{"formula": "MgZnSi2As4", "sg": "I-4", "case": "(100) surface", "xc": "the study of adsorption in HSE06 (starting from r2SCAN's structures)", "adsorption energy of O by HSE06 [eV]": -1.96, "adsorption energy of S by HSE06 [eV]": -1.96, "adsorption energy of O less that of S by HSE06 [eV]": 0.00}